[r2SCAN+rVV10] C14H11CsO4 (C2/c): convex hull distance ΔE_hull = 146 meV per atom, cohesive energy = 5.25 eV atom⁻¹, ρ = 1.90 g/cm³